compound  space group  method  result
InAlN2  R3m  DFT-PBEsol  cell volume (hexagonal axes) 309.9 Å³; number of atoms in the cell 24; volume per atom 12.91 Å³
InGa3PBi3  #25  PET-OMat-S (machine-learned potential)  cell volume 253.1 Å³; number of atoms in the cell 8
Ti3MoAl2  Cmmm  r2SCAN+SOC  cell volume 191.5 Å³; number of atoms in the cell 12; volume per atom 15.96 Å³
NaLi2Rh3S6  #148  DFT-r2SCAN  cell volume (hexagonal axes) 595.4 Å³; number of atoms in the cell 36; volume per atom 16.54 Å³